Simulation summary

Q: What does r2SCAN give for orthorhombic In4CoY (Cmcm)?
A: The Fermi-level density of states is 0.36 per eV per atom.